Simulation summary

The (010) surface of Sc6SeS5 (C2/m) (16.5 Å film) was studied in r2SCAN, where its work function equals 2.77 eV. The (010) surface of Zr2ZnAl (Amm2) (5.0 Å film) was studied in r2SCAN, where its work function equals 3.29 eV. The (110) face of ZrAuZn2 (Fm-3m) (4.5 Å thick film) was studied in r²SCAN+SOC, where its work function equals 4.06 eV. The (112) face of HfIrGe (Pnma) was studied in PBEsol, where its work function equals 4.50 eV. Within r2SCAN, the (001) surface of V3SiC (Pnma) (ending in V over C, V and V) is found to have a work function of 4.01 eV. Within r2SCAN, the (001) face of CuCr4VS8 (Pmma) is found to have a work function of 5.44 eV. Within r2SCAN, the (21-30) face of Y6Ni20P13 (P-6) (top layer Y, then Ni, Y and P) is found to have a work function of 3.20 eV. The (314) face of MgZr3Zn4 (I4/mmm) was studied in r2SCAN, where its work function equals 3.82 eV. The (100) face of Zr4Ir2N (Fd-3m) (top layer Zr, then 2 Ir) was studied in r2SCAN, where its work function equals 3.41 eV. The (110) face of fcc Co was studied in r2SCAN, where its work function equals 4.55 eV. When Co (fcc, Fm-3m) is measured, the work function is 5 eV. Within r2SCAN, the (221) face of B2 HfCo is found to have a work function of 3.55 eV. Within r2SCAN, the (100) face of Hf2N (Pnnm) (top layer half a plane of N, then Hf) is found to have a work function of 4.67 eV. The (10-1) face of ScSe3 (P2_1/m) was studied in r²SCAN+rVV10, where its work function equals 5.62 eV. The (111) face of B2 HfRu (Pm-3m) (top layer Hf, then Ru) was studied in r2SCAN, where its work function equals 3.16 eV. Within PBEsol, a (100)-oriented film of Au3InGaSb (with a thickness of about 8 Å, orientation given in the ordered crystal's own axes) is found to have a work function of 4.41 eV. The (10-10) face of LaPt2In (P6_3/mmc) (top layer 2 In, then LaPt2) was studied in r2SCAN, where its work function equals 3.87 eV.